Simulation summary

Task: estimate the HSE12 result for SrZrPI (space group R3m).
Answer: electronic DOS in a window of about ±0.2 eV centered on the Fermi energy 0.226 states/eV per atom and mean magnitude of the group velocity on the Fermi surface 1.989 10⁵ m/s

Q: What does AM05 give for a (001) surface slab of Ag8Cu (~11 Å thick ({311} of the parent cubic lattice), outermost Ag replaced by Hg)?
A: The electronic DOS in a window of about ±0.2 eV centered on the Fermi energy is 0.268 states/eV per atom.

Q: What does DFT (LDA) give for MoAl3 (space group P63/mmc)?
A: The electronic DOS in a window of about ±0.2 eV centered on the Fermi energy is 0.716 states/eV per atom.

Q: What does WC give for Ca2AuGa (space group Fm-3m)?
A: The electronic DOS in a window of about ±0.2 eV centered on the Fermi energy is 0.530 states/eV per atom, the mean magnitude of the group velocity on the Fermi surface is 7.844 10⁵ m/s, the Voigt–Reuss–Hill shear modulus is 23.60 GPa, the E_VRH is 61.09 GPa, the single-crystal elastic constant C11 is 64.57 GPa and the single-crystal elastic constant C12 is 41.88 GPa.

Task: estimate the DFT-PBEsol result for the (001) facet of MgCu4P2 (space group P42/mnm) (d_slab = 7.4 Å).
Answer: electronic DOS in a window of about ±0.2 eV centered on the Fermi energy 0.360 states/eV per atom

Q: What does LAK give for Au2InBi (space group P4/mmm) (under uniaxial strain of -2.25% in the [100] direction)?
A: The electronic DOS in a window of about ±0.2 eV centered on the Fermi energy is 0.440 states/eV per atom, the total energy per atom referenced to zero strain is 0.936 meV/atom and the uniaxial stress (tension positive) is -0.305 GPa.

Q: What does DFT-r2SCAN give for TaWS3Te (space group P3m1) (+3% uniaxial strain along [1-100])?
A: The electronic DOS in a window of about ±0.2 eV centered on the Fermi energy is 0.430 states/eV per atom.

Q: What does optB88-vdW give for MgHfTe2 (space group P63/mmc)?
A: The electronic DOS in a window of about ±0.2 eV centered on the Fermi energy is 0.043 states/eV per atom.

Task: estimate the DFT (LDA) result for Sc2PdAu (space group Fm-3m).
Answer: electronic DOS in a window of about ±0.2 eV centered on the Fermi energy 0.806 states/eV per atom and mean magnitude of the group velocity on the Fermi surface 5.060 10⁵ m/s

Q: What does DFT-r2SCAN give for TiPd (space group P4/nmm) (on the lattice of TiAg)?
A: The electronic DOS in a window of about ±0.2 eV centered on the Fermi energy is 0.911 states/eV per atom, the mean magnitude of the group velocity on the Fermi surface is 2.834 10⁵ m/s, the intraband plasma frequency ωp (isotropic average) is 4.163 eV, the intraband plasma energy for polarisation parallel to the basal plane is 4.439 eV, the c-axis unscreened plasma energy is 3.550 eV and the ρ0λ averaged over transport directions is 11.77 10⁻¹⁶ Ω m².

Q: What does DFT (LDA) give for KTcCl6 (space group R-3m)?
A: The electronic DOS in a window of about ±0.2 eV centered on the Fermi energy is 1.332 states/eV per atom.

Q: What does DFT-HSE06 give for vanadium(II) oxide (space group P4/nmm)?
A: The electronic DOS in a window of about ±0.2 eV centered on the Fermi energy is 0.471 states/eV per atom and the mean magnitude of the group velocity on the Fermi surface is 5.164 10⁵ m/s.